Calculated properties

MgRuRhSi (space group F-43m), (110) surface, 10.5 Å film by BEEF-vdW (remark: doubtful: it includes the strain energy of another functional's geometry) => surface energy per unit area 1.76 J m-2
a-(TiO2)0.201(Nb2O5)0.058(TeO2)0.741 by r2SCAN with HSE06's shift (remark: a learned potential made the glass) => theoretical Tauc gap 3.481 eV, refractive index at 633 nm 2.243